At the r2SCAN meta-GGA level, RbTlCl<sub>2</sub> (Amm2, #38) shows a net moment per formula unit of 0.00 μB.
According to r2SCAN meta-GGA, TlPbTa2O5F3 (P21/c) has a magnetic moment of 0.00 μB per formula unit.
At the r2SCAN meta-GGA level, Ir<sub>4</sub>CoAl<sub>5</sub> (P4/mmm, #123) (remark: other calculations of this phase find no net moment) shows a magnetic moment of 0.55 μB per formula unit.
At the r2SCAN+rVV10 level, RuIr (Pm-3m, #221) (remark: another spin order may be lower) shows a M<sub>tot</sub> per f.u. of 2.30 μ_B.